First-principles data

Calculations on RbK₂CdCl₅ [Immm] with r2SCAN+rVV10 yield a mean Bader effective charge Q_B of Rb of 0.89 e, a mean Bader effective charge Q_B of K of 0.86 e, a mean Bader effective charge Q_B of Cd of 1.21 e and a mean Bader effective charge Q_B of Cl of -0.77 e.

With r2SCAN+rVV10, we obtain for cubic ZnGa₂O₄(100) on a cubic InP(100) substrate, fit 2 a minimum distance across the interface d_min of 2.14 Å and an interfacial dipole shift of 0.00304 eV.